r2SCAN+rVV10 run on C11H9F2NO2 [P-1] finished: elastic constant C24 = -1.3 GPa, elastic constant C25 = -3.0 GPa, elastic constant C26 = 1.0 GPa, elastic constant C34 = -10.1 GPa, elastic constant C35 = 3.5 GPa, elastic constant C36 = 0.1 GPa
r²SCAN run on ScTaFeRu [F-43m] finished: reflectivity for light of wavelength 450 nm = 53 %, reflectivity for light of wavelength 550 nm = 53 %, reflectivity for light of wavelength 633 nm = 51 %, reflectivity for light of wavelength 650 nm = 51 %
r²SCAN run on Pd₄AgZn₁₅ [P4/mmm] finished: V/N = 14.0 Å3/atom
r²SCAN run on Ga₂Al₃As₄Sb [Imm2] finished: polycrystalline longitudinal elastic wave velocity vl = 5.337 km/s, polycrystalline transverse sound velocity = 3.085 km/s, elastic Debye temperature θD = 353.2 K